DFT results

formula, space group, case, theory, remark, result
V5Cr4Ni, P4/mmm, -, r2SCAN, -, log moment slope with log volume 4.09; hydrostatic bulk modulus 146 GPa
TiMo₄Co, No. 12, lattice parameters set to TiMo₄Al values, r2SCAN, -, density of states within about 0.2 eV of the Fermi level 0.803 states/eV per atom; spin polarisation near the Fermi level 17.49 %; largest spin moment on one atom 1.845 μB
BaSrZr2SeS5, Pmc21, -, HSE06, -, volume 25 Å³/atom
GdVₓTi₁₋ₓO₃ (x = 0.75), No. 62, random solid solution, r2SCAN+U, -, mixing energy -9.5 meV/atom; interaction parameter -0.254 eV per shared site; net spin moment 1.05 μB/atom; density 7.31 g/cm³; volume above Vegard's law -0.1 %
Ca₄Ag₃Ge, No. 166, external pressure of 4.5 GPa, r2SCAN, -, lattice constant a 5.016 Å; lattice constant c 24.88 Å; density 5.113 g/cm³; mean distance to the nearest neighbour 3.048 Å; shortest distance from Ca to its first shell of neighbours 3.031 Å; longest distance from Ca to its first shell of neighbours 3.558 Å
ZrCo₃B, No. 221, -, r2SCAN, -, mean Bader basin volume (Zr) 12.7 Å³; mean Bader basin volume (Co) 12.5 Å³; mean Bader basin volume (B) 7.5 Å³
BaCoAl₄, No. 51, -, r2SCAN, -, plasma frequency 3.04 eV; rms Fermi velocity 4.06 ×10⁵ m/s; resistivity times mean free path 23.2 ×10⁻¹⁶ Ω m²; lowest plasma frequency 2.55 eV; highest plasma frequency 3.54 eV; resistivity times mean free path along best axis 18.3 ×10⁻¹⁶ Ω m²
Zr₂GeSb₃, No. 115, -, TASK, -, density of states within about 0.2 eV of the Fermi level 0.298 states/eV per atom
Ce3MnGaS7, P63, at 600 K, r2SCAN, -, lattice thermal conductivity (a) 0.89 W/(m K); lattice thermal conductivity (b) 0.89 W/(m K); lattice thermal conductivity (c) 1.2 W/(m K)
In2Ru2O7, Fd-3m, -, r2SCAN, -, nearest neighbours (Ru–O) 1.97 Å; nearest neighbours (In–O) 2.16 Å
K2UF6, P-62m, -, HSE06, -, computed band gap 3.6 eV
2L-TiTe₅, -, -, r2SCAN+rVV10, this method failed a lab check: work of separation, work of separation 0.269 J/m²
Sc₃CoPd, No. 69, -, r2SCAN, -, reflectance (450 nm) 48 %; reflectance (550 nm) 49 %; reflectance (633 nm) 48 %; reflectance (650 nm) 49 %
B₃N₂As, No. 119, "-3.6% [001] uniaxial strain, lateral dimensions fixed", DSH, -, computed smallest direct gap 1.958 eV
CsK(ClO₄)₂, No. 166, conduction-band electrons, HSE06 + SOC, -, Seebeck coefficient at 600 K (doping 1e+18 per cm³) -503 μV/K; Seebeck coefficient at 600 K (doping 1e+19 per cm³) -307 μV/K; Seebeck coefficient at 600 K (doping 1e+20 per cm³) -130 μV/K
Ag₃OsBr₈, No. 21, -, r2SCAN+rVV10, -, states at Fermi level with spin-orbit coupling 0.41 per eV per atom
LaOs₃O₉, No. 165, -, HSE06, -, computed least direct gap 1.99 eV; density 8.55 g/cm³; energy above competing phases 39 meV/atom
BiAlO₂S, No. 99, -, BLYP, -, lowest optical phonon at the zone centre (negative if imaginary) 120.5 cm⁻¹
Rb5NbS4F2, Amm2, -, r2SCAN+rVV10, -, hole mass (along b) 2.8 m_e; hole mass (along c) 12 m_e
Zn₂Sn₂AsP₃, No. 5, -, HSE06, -, computed band gap 1.4 eV
LaNiAgP₂, No. 129, -, r2SCAN, -, absorption of a small sphere in water (400 to 700 nm) 13 μm²/μm³; absorption of a small sphere in water (700 to 1350 nm) 6.6 μm²/μm³
Sr₂YAgSe₄, No. 10, -, r2SCAN+rVV10, -, hole mass (along b) 0.30 m_e; hole mass (along [101]) 0.67 m_e; hole mass (at 2° from [10−1]) 4.1 m_e
Mg₃Mn₂HgS₆, No. 156, -, HSE06, not the ground state, volume 23 Å³/atom
Ru₂O₂IBr₃, No. 1, -, LDA, -, density of states within about 0.2 eV of the Fermi level 0.346 states/eV per atom